Computed values

DFT-r2SCAN gives Ti3Nb2Rh (space group Cmmm) a bulk modulus of 158 GPa.
DFT-r2SCAN gives the Cu-Au-Ga compound Cu2AuGa2 (space group C2/m, #12) a mean Bader charge (Cu) of -0.04 e, a mean Bader charge (Au) of -0.60 e and a mean Bader charge (Ga) of 0.34 e.
r2SCAN with HSE06 band edges gives Eu_Ba in barium aluminum borate difluoride (space group P-62c, #190) (at the defect's most favorable μ limit) (remark: further charges may be stable) a formation energy with Fermi level at valence band top (charge -1) of 8.47 eV, a formation energy with Fermi level at valence band top (charge -2) of 16.41 eV and a formation energy with Fermi level at valence band top (charge -3) of 25.02 eV.
r2SCAN + spin-orbit coupling gives conduction-band electrons in K2Cd(N3)4 (space group C2/m, #12) a Seebeck coefficient at 900 K (doping 1e+18 per cm³) of -764 μV/K, a Seebeck coefficient at 900 K (doping 1e+19 per cm³) of -565 μV/K, a Seebeck coefficient at 900 K (doping 1e+20 per cm³) of -366 μV/K and a Seebeck coefficient at 900 K (doping 1e+21 per cm³) of -160 μV/K.
r2SCAN+rVV10 predicts that amorphous SiO2–La2O3–TiO2 (74 mol% SiO2, 10.5 mol% La2O3, 15.5 mol% TiO2) (remark: a learned potential made the glass; this method failed its lab check; its conductivities tend to be low) has a Allen-Feldman thermal conductivity (100 K) of 0.374 W/(m K), a Allen-Feldman thermal conductivity (150 K) of 0.502 W/(m K), a Allen-Feldman thermal conductivity (200 K) of 0.590 W/(m K), a Allen-Feldman thermal conductivity (250 K) of 0.655 W/(m K), a Allen-Feldman thermal conductivity (400 K) of 0.770 W/(m K) and a Allen-Feldman thermal conductivity (500 K) of 0.813 W/(m K).
r2SCAN+U gives BiCrO4F (space group P21/c, #14) a volume of 14.2 Å³/atom.
DFT-HSE06 gives Te on Sb's site in YNiSb (space group F-43m) (remark: further charges may be stable) a transition level above valence band (+1/0) of 0.41 eV and a transition level below conduction band (+1/0) of 0.03 eV.
r2SCAN+D3(BJ) predicts that C26H26Br2N2Te3 (space group P-1) (remark: doubtful) has a hole mass (harmonic mean over directions) of 2.632 m_e.
DFT-r2SCAN gives N_Ge or N_Si substitutional defect at the CoSi2(001)/Si0.5Ge0.5(001) interface (at a coverage of 1.62 × 10¹⁴ atoms cm⁻²) (remark: another sort of site lies lower; the contact is strongly strained; an idealized interface; this method failed its lab check) an energy relative to the main interface site (in place of Ge, in the interior of Si0.5Ge0.5) of 2.74 eV, an energy relative to the main interface site (as an interstitial, in the interior of Si0.5Ge0.5) of 2.00 eV, an energy relative to the main interface site (in place of Ge, in the seventh atomic layer of Si0.5Ge0.5) of 2.73 eV, an energy relative to the main interface site (in place of Si, in the third atomic layer of Si0.5Ge0.5) of 2.33 eV, an energy relative to the main interface site (in place of Ge, in the first atomic layer of Si0.5Ge0.5) of 1.24 eV and an energy relative to the main interface site (in place of Si, in the first atomic layer of Si0.5Ge0.5) of 0.88 eV.
DFT-r2SCAN predicts that Ag2SiS3 (space group Cc, #9) has a bulk modulus of 58 GPa.
r2SCAN+rVV10 gives Pt(111) on TaSi2(11−21) (C40 structure) (remark: this method failed its lab check) a work of separation of 4.80 J/m², a work of adhesion (at most twice the metal's surface energy) of 4.20 J/m² and a contact angle of 0 degrees.
r2SCAN and HSE06 predicts that BaIrTeO6 (space group P312, #149) has a strongest infrared line of 464 cm-1, a strongest infrared line's intensity of 2914 km/mol, a total infrared intensity of 4909 km/mol and a highest polar longitudinal frequency of 684 cm-1.